Zr$_4$BN (space group Imma, No. 74)
functional: DFT (r2SCAN)
formation energy from the elements: -0.91 eV/atom